First-principles data

| formula | space group | theory | result |
|---|---|---|---|
| Ba₄CoNbO₈ | Cmmm, no. 65 | DFT-r2SCAN | unit cell volume (28 atoms) 443.5 Å³; volume per atom 15.84 Å³ |
| Cd₂Si₂S₃Te₃ | C2/m, no. 12 | rev-vdW-DF2 | unit cell volume 473.8 Å³; number of formula units Z 2 |
| NbAg | Pm3̄m, no. 221 | r2SCAN-L | volume of the unit cell (2 atoms) 36.09 Å³; volume per atom 18.04 Å³ |
| LaInSe₂ | R3m, no. 160 | PET-OMat-S (machine-learned potential) | cell volume (hexagonal axes, Z = 3) 390.9 Å³; volume per atom 32.57 Å³ |
| ordered Sn₀.₃₇₅Ge₀.₆₂₅ | P4̄3m, no. 215 | DFT-r2SCAN | cell volume V (8 atoms) 218.0 Å³ |
| A15 V₃Pd | Pm3̄n, no. 223 | vdW-DF-C09 | conventional cell volume (8 atoms) 107.7 Å³ |
| B2 MgRh | - | DFT-PBEsol | volume of the unit cell (2 atoms) 29.31 Å³ |
| Na2ScH5 | P4/mmm | DFT-PBEsol | unit cell volume 125.4 Å³; number of atoms in the cell 8; volume per atom 15.67 Å³ |
| CH₂N₄O | P4₁2₁2, no. 92 | r2SCAN+rVV10 | cell volume V 316.2 Å³; number of formula units Z 4; volume per atom 9.880 Å³ |
| Mg2Pd2Zn | Immm | DFT-HSE06 | unit cell volume 172.7 Å³; number of formula units Z 2 |
| NiAg₇ | Fm3̄m, no. 225 | MACE-MPA-0 (machine-learned potential) | unit cell volume 549.9 Å³; number of atoms in the cell 32 |
| Hf₃Ta₂Si₃N | P6₃/mcm, no. 193 | DFT-r2SCAN | conventional cell volume 275.6 Å³; number of formula units Z 2; volume per atom 15.31 Å³ |
| Ba2Ca8Mg | P4/mmm | DFT-r2SCAN | unit-cell volume (Z = 1) 513.7 Å³ |
| MgGa | P6̄m2, no. 187 | DFT-PBEsol | unit cell volume (Z = 1) 38.42 Å³ |
| Bi2O2Te | R3m | optB88-vdW | volume of the conventional unit cell (hexagonal axes) 339.1 Å³; number of formula units Z 3 |
| Mo₂SiO₆ | P4₂/mnm, no. 136 | DFT-r2SCAN | cell volume (18 atoms) 178.0 Å³ |
| Ru₃CuAl₂ | P3m1, no. 156 | r2SCAN+SOC | conventional cell volume 82.44 Å³; number of formula units Z 1 |
| YZnPO | R3̄m, no. 166 | DFT-PBEsol | unit cell volume (hexagonal axes) 384.6 Å³; number of atoms in the cell 24; volume per atom 16.03 Å³ |
| Y5Sn3 | P63/mcm | DFT-PBEsol | volume of the conventional unit cell 441.1 Å³; number of formula units Z 2 |
| In₃GaTeS₃ | Pm, no. 6 | DFT-r2SCAN | volume of the conventional unit cell 209.4 Å³; number of formula units Z 1 |
| Cs₂H₁₇ | P3, no. 143 | DFT-r2SCAN | unit-cell volume 571.5 Å³; number of formula units Z 2 |
| In₂GaP₃ | P1, no. 1 | DFT-PBEsol | cell volume (Z = 2) 282.2 Å³; volume per atom 23.52 Å³ |
| CaPdAl | P4/nmm, no. 129 | DFT-r2SCAN | unit cell volume 128.6 Å³; number of atoms in the cell 6; volume per atom 21.43 Å³ |
| W₃Mo₄ | C2/m, no. 12 | DFT-r2SCAN | unit cell volume (Z = 2) 221.4 Å³; volume per atom 15.82 Å³ |
| β-Mn₂V₂O₇ | - | PET-OMat-S (machine-learned potential) | unit cell volume 293.2 Å³; number of formula units Z 2 |
| Cs2TeN2 | R-3m | BEEF-vdW | unit cell volume (hexagonal axes) 583.8 Å³; number of formula units Z 3; volume per atom 38.92 Å³ |
| HgSnS | P3m1, no. 156 | MS0 | cell volume 80.95 Å³; number of formula units Z 1 |
| NiPdZn2As2 | P-4m2 | WC | unit cell volume 95.79 Å³; number of atoms in the cell 6 |
| YSc₃Ag₆ | Amm2, no. 38 | DFT-r2SCAN | volume of the conventional unit cell (Z = 2) 399.5 Å³ |
| RhNiSi2 | P4mm | DFT-r2SCAN | volume of the unit cell (4 atoms) 49.58 Å³; volume per atom 12.40 Å³ |
| CaSn2S2 | P-3m1 | r2SCAN+rVV10 | unit cell volume 147.6 Å³; number of formula units Z 1 |
| Ba4Bi2S | I4/mmm | DFT (LDA) | unit cell volume (14 atoms) 585.0 Å³ |